When orthorhombic RuSc₂P (Amm2) is calculated with r²SCAN, the energy above the hull (EAH) is 121 meV/atom, the atomisation energy per atom is 5.44 eV atom⁻¹, the N(EF) is 0.55 per eV per atom, the bare linear specific-heat coefficient γb is 5.24 mJ/(mol K²) and the calculated density is 5.26 g/cm^3.